Computed values

CuAlTe2 in I-42d by PBE -> unit cell volume 448.6 Å³, number of formula units Z 4, volume per atom 28.03 Å³
Zr3Cu2Au2Pb2 in Amm2 by PBEsol -> cell volume 342.5 Å³, number of atoms in the cell 18
Cu3VO4 in I-42m by PBE -> unit cell volume 190.8 Å³, number of atoms in the cell 16
TaAgCo2 in P4/mmm by PBE -> conventional cell volume 54.91 Å³, number of formula units Z 1
UMn2 in Cmcm by PBEsol -> conventional cell volume 327.7 Å³, number of atoms in the cell 24, volume per atom 13.65 Å³
Mo3Ru2Rh4B6 in P1 by r2SCAN -> unit cell volume 163.9 Å³, number of atoms in the cell 15
CsRb3Se2 in P-4m2 by SevenNet-l3i5+D3(BJ) (machine-learned potential) -> unit cell volume (6 atoms) 265.2 Å³
Ba4La2Cu5TaO14 in P4/mbm by r2SCAN -> unit cell volume (Z = 2) 745.7 Å³, volume per atom 14.34 Å³
alpha-VIr by MACE-MPA-0 (a learned potential that was trained on PBE), at its own relaxed structure and not DFT's -> unit-cell volume 109.9 Å³, number of formula units Z 4
Ra2AcSbO6 in I4/m by PBEsol -> volume of the unit cell 340.4 Å³, number of formula units Z 2
Zn2Ga5Al in Pm by r²SCAN+rVV10 -> volume of the conventional unit cell 146.6 Å³, number of atoms in the cell 8
TaZrCN in R3m by SevenNet-0 (machine-learned potential) -> unit-cell volume (hexagonal axes, 12 atoms) 142.0 Å³